At the r2SCAN+rVV10 level, PtPS4 (space group P-1) shows a mean Bader basin volume (Pt) of 23.8 Å³, a mean Bader basin volume (P) of 10.6 Å³ and a mean Bader basin volume (S) of 27.2 Å³.

According to r2SCAN+rVV10, CdZnTe2 (space group P3m1) has a mean Bader basin volume (Cd) of 23.8 Å³, a mean Bader basin volume (Zn) of 17.5 Å³ and a mean Bader basin volume (Te) of 42.0 Å³.

According to r2SCAN, LiB6C (space group Amm2) has a mean Bader basin volume (Li) of 3.0 Å³, a mean Bader basin volume (B) of 7.4 Å³ and a mean Bader basin volume (C) of 12.2 Å³.

At the r2SCAN+rVV10 level, Ni2SbSe3 (space group R-3m) shows a mean Bader basin volume (Ni) of 11.0 Å³, a mean Bader basin volume (Sb) of 25.7 Å³ and a mean Bader basin volume (Se) of 22.9 Å³.

At the r2SCAN level, CuRuSc4 (space group P4/mmm) shows a mean Bader basin volume (Sc) of 14.9 Å³, a mean Bader basin volume (Ru) of 30.6 Å³ and a mean Bader basin volume (Cu) of 29.7 Å³.

At the r2SCAN level, CoScBC (space group P4/nmm) shows a mean Bader basin volume (Sc) of 9.3 Å³, a mean Bader basin volume (Co) of 11.5 Å³, a mean Bader basin volume (B) of 6.8 Å³ and a mean Bader basin volume (C) of 15.1 Å³.

At the r2SCAN+U level, V2MnAgO7 (space group C2) shows a mean Bader basin volume (Ag) of 18.3 Å³, a mean Bader basin volume (Mn) of 8.1 Å³, a mean Bader basin volume (V) of 7.5 Å³ and a mean Bader basin volume (O) of 14.6 Å³.

According to r2SCAN+rVV10, La3Sb2Se (space group Fddd) has a mean Bader basin volume (La) of 24.2 Å³, a mean Bader basin volume (Sb) of 43.5 Å³ and a mean Bader basin volume (Se) of 35.8 Å³.

According to r2SCAN, Pd5Ba7 (space group C2/m) has a mean Bader basin volume (Ba) of 33.2 Å³ and a mean Bader basin volume (Pd) of 42.0 Å³.

At the r2SCAN level, ordered YMg0.5Zn1.5 (space group P-3m1) shows a mean Bader basin volume (Y) of 17.0 Å³, a mean Bader basin volume (Mg) of 7.2 Å³ and a mean Bader basin volume (Zn) of 27.7 Å³.

At the r2SCAN level, ThAgSn (space group P63/mmc) shows a mean Bader basin volume (Th) of 25.5 Å³, a mean Bader basin volume (Ag) of 22.4 Å³ and a mean Bader basin volume (Sn) of 28.3 Å³.

At the r2SCAN level, BiAg5Ca6 (space group Immm) shows a mean Bader basin volume (Ca) of 15.2 Å³, a mean Bader basin volume (Ag) of 35.1 Å³ and a mean Bader basin volume (Bi) of 44.9 Å³.

According to r2SCAN+U, Cu2Ca3O4F2 (space group I4/mmm) has a mean Bader basin volume (Ca) of 11.9 Å³, a mean Bader basin volume (Cu) of 9.8 Å³, a mean Bader basin volume (O) of 12.1 Å³ and a mean Bader basin volume (F) of 16.1 Å³.

According to r2SCAN, BaGeN (space group C2/m) has a mean Bader basin volume (Ba) of 26.7 Å³, a mean Bader basin volume (Ge) of 28.0 Å³ and a mean Bader basin volume (N) of 15.2 Å³.

According to r2SCAN, Sn2Au6Sr (space group P4/mmm) has a mean Bader basin volume (Sr) of 20.6 Å³, a mean Bader basin volume (Au) of 21.8 Å³ and a mean Bader basin volume (Sn) of 23.6 Å³.

At the r2SCAN level, AuCuLa6 (space group I4/mmm) shows a mean Bader basin volume (La) of 32.5 Å³, a mean Bader basin volume (Cu) of 26.9 Å³ and a mean Bader basin volume (Au) of 33.2 Å³.

At the r2SCAN level, Tc2Ra3O7 (space group I4/mmm) shows a mean Bader basin volume (Ra) of 25.1 Å³, a mean Bader basin volume (Tc) of 10.6 Å³ and a mean Bader basin volume (O) of 12.5 Å³.

According to r2SCAN, Zn2Zr5 (space group C2/c) has a mean Bader basin volume (Zr) of 20.0 Å³ and a mean Bader basin volume (Zn) of 21.8 Å³.

At the r2SCAN+rVV10 level, YLi3Br6 (space group C2) shows a mean Bader basin volume (Li) of 3.9 Å³, a mean Bader basin volume (Y) of 14.5 Å³ and a mean Bader basin volume (Br) of 38.1 Å³.

At the r2SCAN level, Y2Co5B2 (space group Cmcm) shows a mean Bader basin volume (Y) of 13.8 Å³, a mean Bader basin volume (Co) of 13.2 Å³ and a mean Bader basin volume (B) of 8.5 Å³.

At the r2SCAN+rVV10 level, MgAgRb2Cl5 (space group Cmc21) shows a mean Bader basin volume (Rb) of 26.6 Å³, a mean Bader basin volume (Ag) of 24.4 Å³, a mean Bader basin volume (Mg) of 5.8 Å³ and a mean Bader basin volume (Cl) of 31.6 Å³.

At the r2SCAN level, Co3Ce2Ge5 (space group Ibam) shows a mean Bader basin volume (Ce) of 19.3 Å³, a mean Bader basin volume (Co) of 13.9 Å³ and a mean Bader basin volume (Ge) of 17.4 Å³.

At the r2SCAN level, La2Ga3Al5 (space group Ibam) shows a mean Bader basin volume (La) of 23.6 Å³, a mean Bader basin volume (Ga) of 27.3 Å³ and a mean Bader basin volume (Al) of 15.5 Å³.

At the r2SCAN level, InLiKF5 (space group C2/c) shows a mean Bader basin volume (K) of 20.1 Å³, a mean Bader basin volume (Li) of 3.1 Å³, a mean Bader basin volume (In) of 11.1 Å³ and a mean Bader basin volume (F) of 17.6 Å³.